NiIrF6 in P-31c by r2SCAN+U => electron effective mass me* along the c direction 6.0 m_0
Sr3PtGa10O20 in C2/m, No. 12 by r2SCAN => electron effective mass along the b axis 0.35 m_0, electron effective mass along a direction 7° from [10−1] 0.36 m_0, me* (23° from c*) 0.41 m_0
Na2CaMgBi2 in Pmc21, No. 26 by r2SCAN+rVV10 => electron effective mass me* along the c direction 0.067 m_0, effective mass of electrons along the crystallographic a axis 0.081 m_0, electron effective mass along the b axis 0.085 m_0
Sn3VBr8 in R-3m, No. 166 by r2SCAN+U+rVV10 => me* (∥ ab) 0.45 m_0, electron effective mass me* along the c direction 43 m_0
Cs2USe3 in Cmcm, No. 63 by r2SCAN+rVV10 => electron effective mass me* along the c direction 3.0 m_0
Na4SrSi3O9 in R32, No. 155 by r2SCAN => me* (∥ ab) 0.48 m_0, electron effective mass me* along the c direction 0.47 m_0
K2Mg2SbP in P4mm, No. 99 by r2SCAN+rVV10 => me* (∥ ab) 0.28 m_0, electron effective mass me* along the c direction 0.27 m_0
CaLa2SnO6 in R3, No. 146 by r2SCAN => me* (∥ ab) 0.92 m_0, electron effective mass me* along the c direction 0.59 m_0
KTl2MnCl6 in P-1, No. 2 by r2SCAN+U+rVV10 => electron effective mass along a direction 23° from [101] 3.9 m_0, electron effective mass along a direction 15° from [10−1] 10 m_0, electron effective mass at 4° from the normal to the ac plane 47 m_0
Cs2NbI4F2 in I4/mmm, No. 139 by r2SCAN+rVV10 => me* (∥ ab) 24 m_0, electron effective mass me* along the c direction 16 m_0
double perovskite LiLa2RuO6 by r2SCAN => electron effective mass along a direction 24° from [101] 1.9 m_0, electron effective mass along the b axis 4.0 m_0, electron effective mass along a direction 11° from [10−1] 5.2 m_0
Na2S2O6 in P-31m, No. 162 by r2SCAN => me* (∥ ab) 0.96 m_0, electron effective mass me* along the c direction 0.54 m_0
SmSbO4 in P21/c, No. 14 by r2SCAN => electron effective mass along the b axis 0.48 m_0, me* (8° from c*) 0.54 m_0, effective electron mass at 8° to the a direction 0.68 m_0
Al7S10 in R32, No. 155 by r2SCAN => me* (∥ ab) 1.6 m_0, electron effective mass me* along the c direction 0.51 m_0
K2MgI2Br2 in C2/m, No. 12 by r2SCAN+rVV10 => electron effective mass along the b axis 0.27 m_0, me* (20° from [001]) 0.35 m_0, me* (20° from a*) 0.42 m_0
CuInF6 in R-3, No. 148 by r2SCAN => me* (∥ ab) 10 m_0